Computed values

In₄K (space group I4/mmm) by r2SCAN -> cell volume (Z = 2) 299.6 Å³
C₂Ge₂HfSi₃ (space group P3m1) by rVV10 -> cell volume 124.6 Å³, number of formula units Z 1, volume per atom 15.58 Å³